Simulation summary

With r2SCAN, we obtain for elpasolite Cs2KInF6 an elastic tensor component C11 of 76.5 GPa, an elastic tensor component C12 of 17.8 GPa and an elastic tensor component C44 of 12.9 GPa.
Calculations on PbRe2O6 (R-3m, rhombohedral) with r2SCAN yield an elastic tensor component C11 of 223 GPa, an elastic tensor component C12 of 126 GPa, an elastic tensor component C13 of -10.2 GPa, an elastic tensor component C33 of 425 GPa, an elastic tensor component C44 of 49.2 GPa and an elastic tensor component C14 of 1.9 GPa.
Calculations on La2MgBi (P4/mmm) with r²SCAN+rVV10 yield an elastic tensor component C11 of 83.1 GPa, an elastic tensor component C12 of 35.8 GPa, an elastic tensor component C13 of 26.6 GPa, an elastic tensor component C33 of 71.9 GPa, an elastic tensor component C44 of 29.8 GPa and an elastic tensor component C66 of 43.1 GPa.
Calculations on Y5Sb4P (I4/mmm, tetragonal) with r²SCAN+rVV10 yield an elastic tensor component C11 of 123 GPa, an elastic tensor component C12 of 61.5 GPa, an elastic tensor component C13 of 20.3 GPa, an elastic tensor component C33 of 167 GPa, an elastic tensor component C44 of 30.6 GPa and an elastic tensor component C66 of 73.7 GPa.